DFT results

| Crystal | Space group | Theory | Result |
|---|---|---|---|
| NiWSb2 | P63/mmc | PBEsol+DMFT | electronic specific heat coefficient 4.328 mJ/(mol K²) |
| BaPd2InGe | P4/nmm | r²SCAN | hull distance 24 meV per atom; cohesive energy per atom 4.00 eV per atom; density of states at the Fermi energy 0.62 per eV per atom; Sommerfeld parameter γ from the bare DOS at EF 7.30 mJ/(mol K²); volumetric mass density 7.90 g/cm³ |